DFT results

Compound  Symmetry  Theory  Volume per atom [Å³/atom]
ScAl3S4F4  P3m1  r2SCAN+D3(BJ)  19.9